DFT results

We ran r2SCAN + SOC on Ba2LaSnS5 [Cmc21] (remark: The undoped crystal's own electrons and holes change the coefficient by 10 μV/K or more up to 10²¹ per cm³ at 300 K, up to 10²¹ at 600 K and up to 10²¹ at 900 K, and the second set's often at heavier doping and lower temperature too. Those values, of which some even have their sign reversed, hang on the overlap, and on giving electrons and holes the same relaxation time. r2SCAN can close a real gap. HSE06 gives these bands no gap) and found that its undoped conductivity over relaxation time (a, 300 K) is 250 ×10¹⁸ per Ω m s, its undoped conductivity over relaxation time (a, 600 K) is 250 ×10¹⁸ per Ω m s, its undoped conductivity over relaxation time (a, 900 K) is 250 ×10¹⁸ per Ω m s, its undoped conductivity over relaxation time (b, 300 K) is 0.019 ×10¹⁸ per Ω m s, its undoped conductivity over relaxation time (b, 600 K) is 0.021 ×10¹⁸ per Ω m s and its undoped conductivity over relaxation time (b, 900 K) is 0.026 ×10¹⁸ per Ω m s. We ran r2SCAN meta-GGA on Ti4NiRh [P4/mmm] and found that its mean Bader basin volume (Ni) is 17.9 Å³ and its mean Bader basin volume (Rh) is 20.9 Å³.